Computed values

hybrid DFT (HSE06) predicts that Sm3FeAlS7 (space group P63, hexagonal) (remark: 4f levels left out) has a calculated energy gap of 2.50 eV.